{"formula": "Cr2 Ir3 Rh3", "sg": "Pm, no. 6", "xc": "r2SCAN", "unit cell volume (Z = 1) [Å³]": 108.8, "volume per atom [Å³]": 13.60}
{"formula": "Ga1 Hf1 Te1", "sg": "P4/nmm, no. 129", "xc": "r2SCAN+rVV10", "unit cell volume [Å³]": 126.9, "number of formula units Z": 2, "volume per atom [Å³]": 21.15}
{"formula": "Cu1 Sb1 Sn2", "sg": "R3̄m, no. 166", "xc": "LDA", "unit cell volume (hexagonal axes, 12 atoms) [Å³]": 272.8}
{"formula": "MgHgSn2As2P2", "sg": "C2", "xc": "MACE-MPA-0 (machine-learned potential)", "unit cell volume [Å³]": 433.2, "number of atoms in the cell": 16}
{"formula": "Cl3 Pb1", "sg": "Fm3̄m, no. 225", "xc": "HSE06", "unit cell volume (32 atoms) [Å³]": 1244}
{"formula": "Pt1 Re3 Ru4", "sg": "P6̄m2, no. 187", "xc": "r2SCAN", "volume of the conventional unit cell [Å³]": 112.6, "number of formula units Z": 1, "volume per atom [Å³]": 14.08}
{"formula": "H5 Li7 O1", "sg": "Cmcm, no. 63", "xc": "r2SCAN", "unit cell volume (52 atoms) [Å³]": 425.4}
{"formula": "Ga1 In1 N4 Sc2", "sg": "Cmmm, no. 65", "xc": "PBEsol", "conventional cell volume (16 atoms) [Å³]": 178.9}
{"formula": "Hg2STe", "sg": "P3m1", "xc": "r2SCAN", "unit-cell volume [Å³]": 245.0, "number of atoms in the cell": 8}
{"formula": "K1 O4 Rb2 Tc1", "sg": "I4̄, no. 82", "xc": "PET-OMat-S (machine-learned potential)", "unit cell volume (Z = 2) [Å³]": 338.3, "volume per atom [Å³]": 21.15}
{"formula": "Y2O2Se", "sg": "P-3m1", "xc": "PBEsol", "unit cell volume [Å³]": 84.01, "number of formula units Z": 1}
{"formula": "F4 Mn1 Na1", "sg": "P2₁/c, no. 14", "xc": "r2SCAN+rVV10", "cell volume [Å³]": 151.0, "number of formula units Z": 2, "volume per atom [Å³]": 12.58}
{"formula": "C4 Hf1 Si3", "sg": "R3m, no. 160", "xc": "GFN1-xTB (tight binding)", "cell volume (hexagonal axes, Z = 3) [Å³]": 300.2, "volume per atom [Å³]": 12.51}
{"formula": "Rh3 Sn1 Sr3", "sg": "Cmcm, no. 63", "xc": "r2SCAN", "unit cell volume (Z = 4) [Å³]": 699.7, "volume per atom [Å³]": 24.99}
{"formula": "B2 Co2 Y1", "sg": "I4/mmm, no. 139", "xc": "GAM", "remark": "doubtful: it relaxed to a cell whose proportions differ from the given one's by over 8%", "unit cell volume (Z = 2) [Å³]": 108.1}
{"formula": "N5 U3", "sg": "Cmcm, no. 63", "xc": "r2SCAN", "cell volume [Å³]": 539.8, "number of atoms in the cell": 32, "volume per atom [Å³]": 16.87}
{"formula": "Pb3 Zn1", "sg": "Fm3̄m, no. 225", "xc": "PBE", "unit-cell volume [Å³]": 460.4, "number of atoms in the cell": 16}
{"formula": "As5 Cd1 Cu1 Si3", "sg": "Cc, no. 9", "xc": "r2SCAN+rVV10", "unit-cell volume [Å³]": 866.0, "number of formula units Z": 4, "volume per atom [Å³]": 21.65}
{"formula": "C1 Hf2 Sb3 Zr3", "sg": "P6₃/mcm, no. 193", "xc": "r2SCAN", "cell volume V [Å³]": 353.3, "number of atoms in the cell": 18, "volume per atom [Å³]": 19.63}
{"formula": "Cd2 Se1 Te2 Zn1", "sg": "I4̄m2, no. 119", "xc": "Stillinger-Weber (force field)", "cell volume [Å³]": 359.0, "number of atoms in the cell": 12}
{"formula": "Ca2Zn3Al", "sg": "P63/mmc", "xc": "PBEsol", "cell volume (12 atoms) [Å³]": 233.1, "volume per atom [Å³]": 19.42}
{"formula": "Ag1 K1 Se1", "sg": "P6₃/mmc, no. 194", "xc": "r2SCAN", "cell volume V (Z = 2) [Å³]": 163.7}
{"formula": "YCrPt6", "sg": "P4/mmm", "xc": "PBEsol", "unit cell volume [Å³]": 124.8, "number of atoms in the cell": 8}
{"formula": "N3 Nb1 Ta2", "sg": "P6₃/mmc, no. 194", "xc": "PET-OMat-S (machine-learned potential)", "unit cell volume [Å³]": 131.8, "number of formula units Z": 2}